Calculated properties

According to r2SCAN+U shifted to the HSE06 gap, Na3Sc3MoO8 (C2/m) has a refractive index at long wavelengths of 1.96, an electronic permittivity of 3.85, a refractive index at 589 nm of 2.02, a birefringence at long wavelengths of 0.193, a birefringence at 589 nm of 0.221 and an onset of direct absorption at 1 per μm of 3.47 eV.

According to r2SCAN with HSE06 band edges, the YGa/CdS(0001) metal-semiconductor junction (remark: this method failed its lab check) has an electron barrier of -0.66 eV and a hole barrier of 2.82 eV.

According to HSE06, ZrIr3Ga2 (P4/mmm) (pressurized to 5 GPa) (remark: doubtful) has an elastic constant C11 of 450.7 GPa and an elastic constant C12 of 136.6 GPa.

At the r2SCAN level, VNi6Ir2 (C2/m) shows a states at the Fermi level of 0.86 per eV per atom.

At the r2SCAN level, Ca2AgCoF8 (Cmmm) shows a Curie Weiss temperature of 61 K.

At the r2SCAN+U level, FeScRuO5 (C2/m) shows a net magnetic moment of 0.00 μB per atom.

According to r2SCAN with HSE06 band edges, a substitutional N impurity at the O site in Sc6WO12 (R-3) (crystallographic site 18f, atomic coordinates (0.02, 0.18, 0.88)) (remark: further charges may be stable) has an emission width at 300 K (electron capture at charge 0) of 0.78 eV.

At the PET-OMAD-S (machine-learned potential) level, MoIr (Pm-3m) shows an energy relative to the Pmma structure of 664.3 meV/atom.